## Na2Mn(SO4)2 in C2/c
r2SCAN+U results
ΔHf: -2.0 eV atom⁻¹
observed: Na2Mn(SO4)2 (phase not stated): formation enthalpy -585.5 kcal/mol (298 K)

## orthorhombic Y₂AuCu in Pmc2₁
r2SCAN+D3(BJ) results
ΔHf: -0.6 eV atom⁻¹

## Hf3Zr3Ru4Ir2 in P4/mmm, 1 + 1 superlattice
WC results
remark: doubtful: it includes the strain energy of another functional's geometry
ΔHf: -0.7 eV atom⁻¹

## rhombohedral WB₂ in R3̄m
r2SCAN+SOC results
ΔHf: -0.3 eV atom⁻¹

## monoclinic GaVO₄ in C2/m
r²SCAN results
ΔHf: -2.3 eV atom⁻¹

## Tc5RuSb in P21/m
r²SCAN results
ΔHf: 0.0 eV atom⁻¹

## pyrophanite (MnTiO₃) in R3̄
r²SCAN results
ΔHf: -2.8 eV atom⁻¹
observed: formation enthalpy -1354 kJ/mol (298 K)

## rhombohedral TbCo₁₂B₆ in R3̄m
r²SCAN results
ΔHf: -0.3 eV atom⁻¹

## A15 V₃Ga
SCAN results
ΔHf: -0.3 eV atom⁻¹

## orthorhombic TiGeTe₃ in Pnma
r2SCAN+rVV10 results
ΔHf: -0.5 eV atom⁻¹

## monoclinic MnNi₅ in Cm
r²SCAN results
ΔHf: -0.1 eV atom⁻¹

## NiAs-type AlAs in P6₃/mmc
r²SCAN results
ΔHf: -0.3 eV atom⁻¹
observed: AlAs (F-43m): formation enthalpy -116.32 kJ/mol (298.15 K)

## trigonal Ga₆PAs₄Sb in P3m1
PET-OMat-S (machine-learned potential) results
ΔHf: -0.3 eV atom⁻¹

## trigonal InZnVF₆ in P312, ferromagnetic
GGA-PBEsol results
ΔHf: -2.4 eV atom⁻¹

## cubic RbBH₄ in F4̄3m
HSEsol results
ΔHf: -0.4 eV atom⁻¹
observed: RbBH4 (Fm-3m): formation enthalpy -246 kJ/mol (298 K)

## monoclinic ordered Ga₂Se₁.₅S₀.₅Te in Cm
PET-MAD-S 1.6 (machine-learned potential) results
ΔHf: -0.7 eV atom⁻¹